DFT results

At the r2SCAN level, tetragonal Pt4IrV5 (P4/mmm, tetragonal) shows a C11 of 479 GPa, a C12 of 36.7 GPa, a C13 of 157 GPa, a C33 of 415 GPa, a C44 of 159 GPa and a C66 of 70.6 GPa.